Simulation summary

At the Stillinger-Weber (force field) level, ordered Hg0.25Zn0.75S0.75Te0.25 [R3m] shows a unit cell volume (hexagonal axes, 24 atoms) of 551.4 Å³ and a volume per atom of 22.97 Å³.
At the PBE level, CuSe3Br [Pmna] shows a unit cell volume (20 atoms) of 559.8 Å³ and a volume per atom of 27.99 Å³.
According to r²SCAN+D3(BJ)-ATM, Pd5InAs [P4/mmm] has a unit cell volume of 112.0 Å³ and a number of atoms in the cell of 7.
At the r2SCAN level, Tl3FBr2 [Immm] shows a unit cell volume (Z = 2) of 374.5 Å³.
According to PET-OMat-S (machine-learned potential), HfSi [Cmmm] has a unit cell volume (Z = 2) of 71.13 Å³.
At the PBEsol level, LiCo2Si [Fm-3m] shows a unit cell volume of 157.6 Å³ and a number of atoms in the cell of 16.
At the PBEsol level, omega-phase Zr shows a unit cell volume of 67.93 Å³ and a number of atoms in the cell of 3.
According to r²SCAN+rVV10, MgZnGe2Te4 [P3m1] has a unit cell volume (8 atoms) of 234.0 Å³.
According to PET-OMat-S (machine-learned potential), RuNi2Al [Fm-3m] has a unit cell volume of 198.1 Å³ and a number of formula units Z of 4.
According to BEEF-vdW, HgMgSeTe [P3m1] has a unit cell volume of 395.6 Å³ and a number of formula units Z of 3.
At the optPBE-vdW level, ZrSn2S4Se2 [P3m1] shows a unit cell volume (9 atoms) of 225.7 Å³ and a volume per atom of 25.08 Å³.
According to PBEsol, Ge3Si5 [Cmm2] has a unit cell volume of 337.5 Å³, a number of formula units Z of 2 and a volume per atom of 21.09 Å³.